r2SCAN run on Au2MnAl [Fm-3m] finished: net magnetization = 1.03 μB/atom; vs experiment: saturation moment per atom 0.775 μB
r²SCAN+rVV10 run on In2Ge3Se2Cl2 [P-3m1, trigonal] finished: theoretical density = 4.67 g/cm^3, cohesive energy Ec = 3.41 eV/atom
r2SCAN run on sodium palladium hydride (Na2PdH6) [Fm-3m, cubic] finished: E_f = -0.24 eV/atom
LDA run on InAl2N3 [P3m1], +1% uniaxial strain along [11-20] finished: calculated min. direct gap = 1.251 eV
MACE-MPA-0 (machine-learned potential) run on zinc-blende CdS, ε_biax = +2.25% in the (110) plane finished: elastic strain energy = 6.574 meV atom⁻¹, ⟨σ∥⟩ (tension positive) = 1.789 GPa
r2SCAN run on tantalum beryllium carbide (TaBe2C2) [P-3m1, trigonal], ISPIN = 1 finished: theoretical density = 8.64 g/cm^3, cohesive energy Ec = 6.58 eV/atom, N(EF) = 0.12 per eV per atom
r2SCAN run on intermetallic Ca2Pt2Cd [Immm, orthorhombic] finished: r2SCAN resistivity of a square wire of width 8 nm at 300 K = 19.7 μΩ·cm
PBE run on calcium iron phosphide (CaFe2P2) [I4/mmm, tetragonal] finished: E_f = -0.87 eV/atom